Be2B2O5 (Fdd2, No. 43)
functional: r2SCAN
density: 2.74 g/cm3
energy above the lowest-energy combination of other phases: 99 meV atom⁻¹
cohesive energy E_c: 6.46 eV/atom

Zr4NiN2 (Cmcm)
functional: r2SCAN
density: 7.12 g/cm3
cohesive energy E_c: 6.59 eV/atom
N(E_F): 0.586 per eV per atom

amorphous Hf83Ti9Ta8 oxide
functional: r2SCAN+rVV10
remark: a learned potential made the glass
density: 8.93 g/cm3

NaAlTe2 (P3_121, No. 152)
functional: r2SCAN
density: 3.83 g/cm3
energy above the lowest-energy combination of other phases: 56 meV atom⁻¹
cohesive energy E_c: 3.08 eV/atom